DFT results

Formula & Space group & Method & Result \\
\hline
monoclinic ordered Ga0.25Al0.75P0.5Sb0.5 & Cm, #8 & PET-OMat-S (machine-learned potential) & unit cell volume (16 atoms) 401.5 Å³ \\
cubic TaSeCl & F-43m, #216 & vdW-DF-cx & unit cell volume (Z = 16) 1033 Å³; volume per atom 21.52 Å³ \\
tetragonal Sc2NiAg & P4/mmm, #123 & DFT-HSE06 & unit cell volume 71.59 Å³; number of formula units Z 1 \\
La2Ni16In & R3m & DFT-r2SCAN & unit cell volume (hexagonal axes) 749.6 Å³; number of atoms in the cell 57 \\
trigonal ordered RbAl0.25In0.75BiH & P3m1, #156 & DFT-r2SCAN & unit cell volume (16 atoms) 486.8 Å³ \\
trigonal NbMoSe4 & P-3m1, #164 & rev-vdW-DF2 & unit cell volume 254.5 Å³; number of formula units Z 2 \\
tetragonal Cs4BiCl & I41/amd, #141 & r2SCAN+rVV10 & unit cell volume 1309 Å³; number of formula units Z 4 \\
NaTe2 & I4/mcm & DFT-r2SCAN & unit cell volume (12 atoms) 375.8 Å³; volume per atom 31.32 Å³ \\
cubic GaSn3 & Fm-3m, #225 & DFT-r2SCAN & unit cell volume 402.0 Å³; number of formula units Z 4; volume per atom 25.13 Å³ \\
monoclinic ScWCu2C & C2/m, #12 & DFT-r2SCAN & unit cell volume (160 atoms) 2101 Å³ \\
orthorhombic Ga2B2NAs3 & Amm2, #38 & DFT-HSE06 & unit cell volume (Z = 2) 246.6 Å³; volume per atom 15.41 Å³ \\
La3AgCd3Sn2 & P-62m & DFT-r2SCAN & unit cell volume (Z = 1) 243.8 Å³ \\
orthorhombic RbAu2AsS4 & I222, #23 & DFT-PBEsol & unit cell volume 420.0 Å³; number of atoms in the cell 16; volume per atom 26.25 Å³ \\
hexagonal BaSrCo2O6 & P-6m2, #187 & r2SCAN+U & unit cell volume 126.2 Å³; number of formula units Z 1 \\
rhombohedral PbMoF6 & R-3, #148 & DFT-PBEsol & unit cell volume (hexagonal axes, 24 atoms) 453.8 Å³ \\
cubic HfZr3S8 & P-43m, #215 & DFT-PBEsol & unit cell volume 239.1 Å³; number of formula units Z 1 \\
tetragonal Tl2PbSb & P4/nmm, #129 & DFT-r2SCAN & unit cell volume (8 atoms) 248.9 Å³ \\
V2MoIr9 & P4/mmm & DFT-PBEsol & unit cell volume 166.3 Å³; number of formula units Z 1 \\
trigonal Sc3Mg2B4 & P-3m1, #164 & DFT-r2SCAN & unit cell volume (9 atoms) 129.8 Å³; volume per atom 14.42 Å³ \\
tetragonal Na2LiPSe4 & I-4, #82 & DFT (LDA) & unit cell volume 373.8 Å³; number of atoms in the cell 16 \\
rhombohedral Ag2Cu3Cl4Br & R3m, #160 & DFT-PBEsol & unit cell volume (hexagonal axes, Z = 3) 651.5 Å³ \\
triclinic Sn2SiGeSe8 & P-1, #2 & DFT-PBEsol & unit cell volume 292.8 Å³; number of formula units Z 1 \\
In3NbO4 & Imm2 & WC & unit cell volume (Z = 2) 303.8 Å³ \\
trigonal Mg4ZnO4(OH)2 & P-3m1, #164 & r2SCAN+rVV10 & unit cell volume 114.4 Å³; number of formula units Z 1 \\